Q: What does r2SCAN+rVV10 give for YBiTe3 (space group R3m)?
A: The volume of the unit cell (hexagonal axes, 15 atoms) is 517.6 Å³ and the volume per atom is 34.51 Å³.

Task: estimate the r²SCAN result for NaBiGeO4 (space group Pnma).
Answer: unit cell volume (28 atoms) 409.6 Å³

Q: What does r²SCAN give for Li2B4O7 (LB4) (space group I41cd)?
A: The cell volume is 933.9 Å³ and the number of atoms in the cell is 104.

Task: estimate the r²SCAN result for La16SnSi23O72 (space group Cm).
Answer: unit cell volume 3259 Å³ and number of formula units Z 2

Task: estimate the SCAN result for PbTe (space group P63/mmc).
Answer: cell volume V 138.6 Å³, number of formula units Z 2 and volume per atom 34.65 Å³

Q: What does GGA-PBEsol give for MgAg2SnSe4 (space group I-42m)?
A: The unit cell volume (16 atoms) is 427.9 Å³ and the volume per atom is 26.74 Å³.

Q: What does PBE+D3 give for ScAg2 (space group I4/mmm)?
A: The volume of the unit cell (6 atoms) is 108.6 Å³.

Q: What does BLYP give for YFe3 (space group R-3m)?
A: The volume of the conventional unit cell (hexagonal axes, Z = 9) is 568.1 Å³.